Simulation summary

r²SCAN run on YPtAs-type BaPtAs (space group No. 194) finished: net moment per formula unit = 0.00 μB